First-principles data

amorphous Si52H28N20 (2.289 g/cm3) was studied in r²SCAN with HSE06's shift (remark: a learned potential made the glass; this method failed a lab check: refractive index), where its refractive index at 633 nm equals 3.006.
Within DFT (r2SCAN), TaFeNi14 in P4/mmm is found to have a states at Fermi level with spin-orbit coupling of 1.12 per eV per atom and a cohesive energy with spin-orbit coupling of 4.82 eV/atom.
Sr2Pd3In2 in C2/m was studied in DFT (r2SCAN), where its elastic constant (C11) equals 76.4 GPa, its elastic constant (C12) equals 52.5 GPa, its elastic constant (C13) equals 44.0 GPa, its elastic constant (C22) equals 75.0 GPa, its elastic constant (C23) equals 56.9 GPa and its elastic constant (C33) equals 94.0 GPa.
O3-NaScO2 in R-3m (at 600 K) was studied in DFT (r2SCAN), where its lattice thermal conductivity within one 100 nm grain (a) equals 6.1 W/(m K), its lattice thermal conductivity within one 100 nm grain (b) equals 6.1 W/(m K) and its lattice thermal conductivity within one 100 nm grain (c) equals 2.7 W/(m K).
Within r²SCAN and r²SCAN+rVV10, AgAlSiSe4 in I-4 is found to have a static dielectric constant of 8.2.
Within DFT (r2SCAN), Pd2CuAl3 in P-3m1 is found to have a width of hyperbolic range of 0.00 eV and a mean interband ε2 from 800 to 2500 nm of 23.
Within r²SCAN+rVV10, Cs5K3Cl8 in R-3m is found to have an electrons per atom (filled shells, Cs 5p) of 6.0, a band centre from the valence band top (filled shells, Cs 5p) of -5.95 eV, an electrons per atom (filled shells, K 3p) of 6.0, a band centre from the valence band top (filled shells, K 3p) of -11.10 eV, an electrons per atom (filled shells, Cl 3p) of 5.8 and a band centre from the valence band top (filled shells, Cl 3p) of -0.45 eV.
HfZrFeCu in F-43m was studied in DFT (r2SCAN), where its elastic constant (C11) equals 193 GPa, its elastic constant (C12) equals 103 GPa and its elastic constant (C44) equals 48.5 GPa.
Within PET-OMat-S (machine-learned potential), Cr3VAl4 in P4/mmm is found to have a bulk modulus of 110 GPa.
Within hybrid DFT (HSE06), HfIrRhIn in I-4m2 is found to have a density of states within about 0.2 eV of the Fermi level of 0.193 states/eV per atom and a mean Fermi velocity of 9.509 10⁵ m/s.
Within DFT (r2SCAN), Tb3Co3Ga in Cmcm is found to have a formation energy of -0.28 eV per atom.
Within DFT (r2SCAN), FeIr2 in I4/mmm is found to have an absorption of a small sphere in water (400 to 700 nm) of 8.1 μm²/μm³ and an absorption of a small sphere in water (700 to 1350 nm) of 2.3 μm²/μm³.
Within r²SCAN+rVV10, a (100) slab of Ba2ScInS5 in Cmc21 (Ba2ScInS5-terminated, with Ba2ScInS5 beneath, from the bulk band edges) is found to have a surface electron affinity of 2.98 eV.
Within r²SCAN+rVV10, the cubic RbHgF3 (110)/cubic GaSb (110) interface is found to have a work of separation of 1.52 J/m², a shortest distance across of 1.83 Å and an interface dipole of 1.70 eV.
Within r²SCAN+rVV10 shifted to the HSE06 gap, C22H18N2O4 in P-1 is found to have a refractive index at 589 nm (at 26° from a) of 1.54, a refractive index at 589 nm (at 31° from c) of 1.98 and a refractive index at 589 nm (at 49° from b) of 2.18.
Within DFT (r2SCAN), VCr2Pd8 in C2/m is found to have a volume of 14.7 Å³ per atom.